Simulation summary

Compound & Symmetry & System & Method & Remark & Result \\
\hline
RbTh2(PO4)3 & C2/c & - & DFT-r2SCAN & - & elastic stiffness constant C$_{11}$ 173 GPa; elastic stiffness constant C$_{12}$ 55.3 GPa; elastic stiffness constant C$_{13}$ 51.4 GPa; elastic stiffness constant C$_{22}$ 217 GPa; elastic stiffness constant C$_{23}$ 66.0 GPa; elastic stiffness constant C$_{33}$ 143 GPa \\
tetragonal ZrTi$_{3}$Fe$_{2}$ & P4/mmm & - & DFT-r2SCAN & - & wavelength at the reflectance minimum 410 nm; reflectance at the dip 51 % \\
orthorhombic Zr$_{3}$PtC & Imma & - & DFT-r2SCAN & - & worst-axis resistivity scaling figure of merit ρ$_{0}$ × λ 32.5 ×10⁻¹⁶ Ω m² \\
amorphous Ni50W33B17 & - & - & DFT-r2SCAN & a learned potential made the glass & harmonic heat capacity at 500 K 0.258 J/(g K); harmonic heat capacity at 600 K 0.262 J/(g K) \\
HfZrO$_{4}$ (HZO) & Pc & pair made of Sr on the Hf site and interstitial H, ordered mixed crystal & DFT-HSE06 & the host may rearrange around Sr_Hf–H_i(+2); the host may rearrange around Sr_Hf–H_i(+1) & (+/2+) double donor level above the valence band 0.61 eV; (+/2+) double donor level below the conduction band 4.98 eV \\
B2 VRu(110) slab & - & top layer VRu, then VRu & DFT-r2SCAN & - & isotropic surface stress f (tensile positive) 3.1 N/m \\
trigonal Sr$_{10}$O(PO$_{4}$)$_{6}$ & P3 & - & DFT-r2SCAN & - & E$_{hull}$ 14 meV/atom; cohesive energy E$_{c}$ 5.80 eV/atom; ρ 4.06 g/cm^3 \\
hexagonal LaAu$_{3}$Al$_{2}$ & P6/mmm & - & vdW-DF-cx & without LO-TO splitting & ω$_{max}$(Γ) 322 1/cm \\
monoclinic SrZnV$_{2}$O$_{7}$ & P2$_{1}$/c & - & DFT-r2SCAN & - & root-mean-square displacement of vanadium atoms along a at 298 K 0.082 Å; u$_{rms}$(V) along b at 298 K 0.072 Å; root-mean-square displacement of vanadium along the c axis at 298 K 0.077 Å; root-mean-square displacement of oxygen atoms along a at 298 K 0.112 Å; u$_{rms}$(O) along b at 298 K 0.100 Å; root-mean-square displacement of oxygen along the c axis at 298 K 0.109 Å \\
tetragonal Cs$_{2}$PdAuBr$_{6}$ & I4/mmm & - & r²SCAN+rVV10 & - & 450 nm reflectance 12 %; 550 nm reflectance 25 %; 633 nm reflectance 41 %; 650 nm reflectance 45 % \\
tetragonal BaMnPF & P4/nmm & T = 300 K & DFT-r2SCAN & - & κ$_{L}$ along a in a single 100 nm grain 5.4 W m⁻¹ K⁻¹; grain-interior phonon thermal conductivity parallel to b at 100 nm grain size 5.4 W m⁻¹ K⁻¹; single-grain lattice thermal conductivity κ$_{l}$ (c axis, 100 nm grain) 2.2 W m⁻¹ K⁻¹ \\
monoclinic Sr$_{2}$Sn$_{2}$As$_{2}$P & C2/m & - & r²SCAN+rVV10 & - & elastic stiffness constant C$_{44}$ 15.3 GPa; elastic stiffness constant C$_{55}$ 23.3 GPa; elastic stiffness constant C$_{66}$ 28.8 GPa; elastic stiffness constant C$_{15}$ 3.8 GPa; elastic stiffness constant C$_{25}$ 5.0 GPa; elastic stiffness constant C$_{35}$ -3.4 GPa \\